We ran PW91 on EuTiO$_3$ (europium titanium oxide) (Pm$\bar{3}$m, No. 221) (remark: other calculations of this phase find no net moment) and found that its magnetic moment is 6.84 μB per formula unit.
We ran r2SCAN meta-GGA on Pd6GaO8 (Fm-3m) and found that its magnetic moment is 0.00 μB per formula unit.